[PET-OMat-S (machine-learned potential)] ULiN₂ in I4₁/amd, (001) surface plane, film thickness 13.8 Å: surface energy per unit area = 0.66 J/m2